| compound | symmetry | theory | remark | result |
|---|---|---|---|---|
| V5Se2 | I4/mmm | r2SCAN+D3(BJ) | - | unit cell volume (14 atoms) 212.0 Å³ |
| Mg2ZnSeS2 | Cmc21 | r²SCAN | - | unit cell volume 546.0 Å³; number of formula units Z 4 |
| YNbO4 | F-43m | SevenNet-0 (machine-learned potential) | - | unit cell volume (Z = 4) 800.5 Å³ |
| BaAg2SnSb | I4mm | GGA-PBEsol | - | unit cell volume (10 atoms) 261.6 Å³ |
| FeCoNi | P4/mmm | r²SCAN | - | unit cell volume 66.28 Å³; number of atoms in the cell 6 |
| InAl2P2As | P3m1 | revPBE+D3(BJ) | - | unit cell volume (6 atoms) 133.8 Å³ |
| Cu2InGaSe4 | I-4 | SOGGA | - | unit cell volume (16 atoms) 377.0 Å³ |
| BaOsF6 | R-3 | r²SCAN | - | unit cell volume (hexagonal axes, 24 atoms) 343.9 Å³; volume per atom 14.33 Å³ |
| FeCo3Ge | Cmcm | PET-OMat-S (machine-learned potential) | - | unit cell volume 231.6 Å³; number of atoms in the cell 20; volume per atom 11.58 Å³ |
| TiAlN2 | P4/mmm | GGA-PBEsol | - | unit cell volume 35.70 Å³; number of formula units Z 1 |
| MnP-type IrSi | Pnma | OFR2 | - | unit cell volume (8 atoms) 113.0 Å³ |
| Lu2B3C | Imm2 | r²SCAN | - | unit cell volume 125.4 Å³; number of atoms in the cell 12; volume per atom 10.45 Å³ |
| CaMgSnTe3 | P3m1 | r2SCAN+rVV10 | - | unit cell volume (Z = 1) 181.0 Å³ |
| NiGeO3 | R3c | PET-OMat-S (machine-learned potential) | not the ground state | unit cell volume (hexagonal axes) 293.9 Å³; number of atoms in the cell 30; volume per atom 9.798 Å³ |
| LaBi3In4O12 | Pm | r²SCAN | - | unit cell volume 277.6 Å³; number of atoms in the cell 20 |
| Pr2Co12P7 | P-6 | r²SCAN | - | unit cell volume (Z = 1) 259.6 Å³; volume per atom 12.36 Å³ |